[r2SCAN+rVV10] monoclinic BaBi₂W₂Mo₂O₁₆ (C2/c), spin-restricted: formation energy from the elements = -2.23 eV/atom
[HSE] rhombohedral Ag₉Al₅Cd (R3): formation energy from the elements = 0.02 eV/atom
[r2SCAN+rVV10] Bi2Po2Se (R-3m): formation energy from the elements = -0.28 eV/atom
[GGA-PBEsol] trigonal Pb₃MnBi₂O₉ (P3̄m1): formation energy from the elements = -1.11 eV/atom
[PBEsol+D3(BJ)] tetragonal Ca₂MgF₆ (I4/mmm): formation energy from the elements = -3.69 eV/atom
[r²SCAN] Cu3AgSi2Se6 (P1): formation energy from the elements = -0.34 eV/atom
[r²SCAN] Ca2Ag3Zn4 (Fmmm): formation energy from the elements = -0.17 eV/atom
[r2SCANh] monoclinic TiGeWO₆ (Cc): formation energy from the elements = -2.35 eV/atom
[r²SCAN] tetragonal Zn₄BeS₅ (I4̄m2): formation energy from the elements = -1.01 eV/atom
[r2SCANh] tetragonal Bi₈SnGe₅O₂₄ (I4̄): formation energy from the elements = -1.55 eV/atom
[r²SCAN] cubic MnAl₃Ge (F4̄3m): formation energy from the elements = -0.05 eV/atom
[HSE] rhombohedral BaRhCu₂ (R3m) (remark: doubtful: it includes the strain energy of another functional's geometry): formation energy from the elements = -0.14 eV/atom